C₂₀H₁₁ClN₂O₂ (P1̄) by r2SCAN+rVV10 => effective hole mass along a direction 3 degrees from the crystallographic b axis 1.9 m₀, hole effective mass at 23° from the a* axis 14 m₀, effective hole mass 16° away from the [101̄] direction 22 m₀
VBiCsI₆ (P312) by r2SCAN+U+rVV10 => mh* (ab plane) 5.6 m₀, m*h,∥c 11 m₀
C₂H₃CuN₄ (P2₁/c) by r2SCAN+rVV10 => m*h,∥c 2.0 m₀, effective hole mass parallel to b 2.1 m₀
GeIrTe (P21/c) by DFT (r2SCAN) => hole effective mass at 8 degrees from the crystallographic c direction 0.19 m₀, effective hole mass parallel to b 0.50 m₀, hole effective mass at 8° from the a* axis 1.8 m₀
C16H10Cu3N7S3 (P1) by r2SCAN+rVV10 => effective mass of holes at 13° to the a-axis 0.88 m₀, effective mass of holes at 13° to the ab-plane normal 1.9 m₀
MnCrP₂O₈ (P2₁/m) by r2SCAN+U => effective hole mass parallel to b 3.2 m₀, effective mass of holes at 3° to the a-axis 16 m₀
manganese bromide (MnBr₂) (R3̄m) by r2SCAN+U+rVV10 => mh* (ab plane) 1.6 m₀
inverse weberite MnVF₅·2H₂O by r2SCAN+U => effective hole mass parallel to b 4.7 m₀, mh* (∥ a) 9.4 m₀, m*h,∥c 13 m₀
YOBr (P4/nmm) by r2SCAN+rVV10 => mh* (ab plane) 2.3 m₀, m*h,∥c 1.1 m₀
Cu₂AsO₄Cl (P2₁/m) by DFT (r2SCAN) => mh* (∥ a) 0.83 m₀, effective hole mass parallel to b 2.3 m₀
C₁₈H₁₃Cl₂NO₃ (P1̄) by r2SCAN+rVV10 => effective hole mass 5° away from the [110] direction 8.6 m₀, effective mass of holes at 6° to the ab-plane normal 30 m₀
cobalt(II) hexafluorosilicate (CoSiF₆) (R3̄) by r2SCAN+U => mh* (ab plane) 25 m₀